PET-OMAD-S (machine-learned potential) gives Lu2ScZrP4 (P2/m) a bulk modulus of 97 GPa.

r2SCAN+rVV10 predicts that R-3m HgIn(10-14) on a Pmn21 Cu2CdSiS4(010) substrate has a shortest distance across of 2.70 Å and an interface dipole of -0.156 eV.

r2SCAN+rVV10 with HSE06 band edges gives F-43m HoNiSb(110) on Fm-3m K2O(110) (remark: 4f levels left out) a valence offset (film less substrate) of 2.65 eV and a conduction offset (film less substrate) of -0.15 eV.

r2SCAN meta-GGA gives BaFeGaAl2 (P4/mmm) a volume of 21.2 Å³/atom.

r2SCAN meta-GGA gives PtCo3 (#187) a calculated band gap of 0.00 eV.

r2SCAN meta-GGA gives RhSb2 (Pnnm) a shear modulus of 62.5 GPa, a Young's modulus of 158 GPa, a Poisson ratio of 0.27, a density of 8.62 g/cm³, a hydrostatic bulk modulus of 109 GPa and a universal anisotropy index of 1.3. As measured, RhSb2 (P21/c) has a density of 8.89 g/cm³ (X-ray density).

r2SCAN meta-GGA gives Pd4V2ScSb4 (#121) a volume of 21.5 Å³/atom.

r2SCAN+rVV10 shifted to the HSE06 gap predicts that BaTeSe3 (#62) has a refractive index at long wavelengths of 2.90, an electronic permittivity of 8.40, a refractive index at 589 nm of 3.53, a birefringence at long wavelengths of 0.242, a birefringence at 589 nm of 0.502 and an onset of direct absorption at 1 per μm of 2.30 eV.

r2SCAN meta-GGA gives Sn6Rh6Ca (#71) a permittivity at 633 nm (ε1) of 1.3 and a permittivity at 633 nm (ε2) of 17.

r2SCAN with HSE06 band edges gives interstitial H in alpha-GaPO4 (P3121) a transition level above valence band (+1/-1) of 4.45 eV and a transition level below conduction band (+1/-1) of 2.23 eV.

r2SCAN meta-GGA predicts that Zn4Er8Ba5O21 (#87) has a shear modulus of 65.2 GPa, a Young's modulus of 169 GPa, a Poisson ratio of 0.30, a density of 8.27 g/cm³, a hydrostatic bulk modulus of 137 GPa and a universal anisotropy index of 0.62.

r2SCAN meta-GGA gives half-Heusler YAuSn (F-43m) a mean Bader charge (Y) of 1.76 e, a mean Bader charge (Au) of -1.56 e and a mean Bader charge (Sn) of -0.20 e.